Computed values

Compound, Symmetry, Functional, Heat of formation [eV/atom]
Rb3GeF7, #166, r2SCAN, -2.96